Computed values

formula & space group & case & method & remark & result \\
\hline
monoclinic Pa1 Rb3 Te6 V2 & C2/m, No. 12 & - & r²SCAN+rVV10 & - & hole mass (along c) 9.8 m_e; hole mass (normal to the bc plane) 19 m_e; hole mass (along b) 23 m_e \\
1L-PtSe$_2$ supported on Os (10-10) & - & - & r²SCAN+rVV10 & the sheet didn't stay whole & unrelaxed work of separation 2.09 J/m²; spacing 2.09 Å; work function of the contact 5.18 eV; change of vacuum level on adding the sheet -0.0884 eV \\
Zn3Al2SeS5 & R3 & - & r²SCAN & - & elastic constant (C11) 86.3 GPa; elastic constant (C12) 33.2 GPa; elastic constant (C13) 31.1 GPa; elastic constant (C33) 125 GPa; elastic constant (C44) 27.2 GPa; elastic constant (C14) 0.2 GPa \\
monoclinic Al2 Ga6 Sc1 & P2$_1$/c, No. 14 & - & r²SCAN & - & mean Bader basin volume (Sc) 11.2 Å³; mean Bader basin volume (Ga) 20.1 Å³; mean Bader basin volume (Al) 14.1 Å³ \\
In3Ga2As2Bi3 & R3m & - & GGA-PBEsol & - & lowest optical phonon at the zone centre (negative if imaginary) 20.53 cm⁻¹ \\
TiTaTe4 & C2/m & - & r²SCAN+rVV10 & - & interband ε2 (0.5 eV) 30; interband ε2 (0.75 eV) 20; interband ε2 (1 eV) 18; interband ε2 (1.25 eV) 12; interband ε2 (1.5 eV) 10; interband ε2 (2 eV) 6.0 \\
monoclinic Cl6 Gd1 K3 & P2$_1$/c, No. 14 & - & r²SCAN+rVV10 & - & energy above hull 28 meV/atom; cohesive energy 3.97 eV/atom; density 2.67 g/cm³ \\
Cu4 Pt1 & - & (001)-oriented film, about 7 Å thick, with Ag for the outermost Cu & r²SCAN & - & theoretical band gap 0.00 eV \\
cotunnite-type CaF$_2$ & - & Sc substituting for Ca, in the growth that favours it most & r²SCAN with HSE06 band edges & - & formation energy with Fermi level at valence band top (charge +1) -6.70 eV; formation energy with Fermi level at valence band top (charge 0) 1.15 eV; formation energy with Fermi level at valence band top (charge -1) 10.45 eV; formation energy with Fermi level at valence band top (charge -2) 20.36 eV; formation energy with Fermi level at valence band top (charge -3) 30.45 eV \\
orthorhombic Ba1 Nd2 Ni1 O5 & Immm, No. 71 & - & r²SCAN+U shifted to the HSE06 gap & 4f levels left out & onset of direct absorption at 1 per μm 4.38 eV; theoretical onset above band gap 0.86 eV; onset of direct absorption at 10 per μm 5.01 eV; direct absorption at 589 nm 0.00 per μm; efficiency of an ideal solar cell 0.5 μm thick by direct absorption 0.1 % \\
hexagonal B6 Sc2 V1 & P6/mmm, No. 191 & - & r²SCAN & - & log moment slope with log volume 4.08; hydrostatic bulk modulus 208 GPa \\
trigonal Dy1 Ir3 Mg2 & P-3m1, No. 164 & - & GGA-PBEsol & - & bulk modulus 150 GPa \\
orthorhombic P1 Sc1 Ta1 & Pnma, No. 62 & at 300 K & r²SCAN & metallic, and in good metals electrons carry most of the heat; the lattice part leaves out scattering by electrons, so may be too high & lattice thermal conductivity (a) 14 W/(m K); lattice thermal conductivity (b) 20 W/(m K); lattice thermal conductivity (c) 14 W/(m K) \\
SrB2O4 & Pbcn & - & r²SCAN & without LO-TO splitting & highest zone-center phonon 1587 cm⁻¹ \\
MgMnSe2 & R-3m & - & r²SCAN & - & field gradient Vzz (Mg) 0.011 ×10²¹ V/m²; field gradient's asymmetry (Mg) 0.32; quadrupole coupling size (Mg) 0.054 MHz; highest NQR line (Mg) 0.016 MHz; field gradient Vzz (Mn) 0.04 ×10²¹ V/m²; field gradient's asymmetry (Mn) 0.27 \\
tetragonal Ac1 Ag1 O1 S1 & P4/nmm, No. 129 & - & r²SCAN shifted to the HSE06 gap & - & refractive index at long wavelengths 2.40; electronic permittivity 5.77; refractive index at 589 nm 2.58; birefringence at long wavelengths 0.012; birefringence at 589 nm 0.066; onset of direct absorption at 1 per μm 2.23 eV \\